Calculated properties

With r2SCAN+U, we obtain for LiCr2VO6 (R3) a cell volume V (hexagonal axes, Z = 3) of 288.0 Å³ and a volume per atom of 9.600 Å³.
With r2SCAN, we obtain for HfTa2WC4 (Cm) a cell volume V (Z = 2) of 179.0 Å³.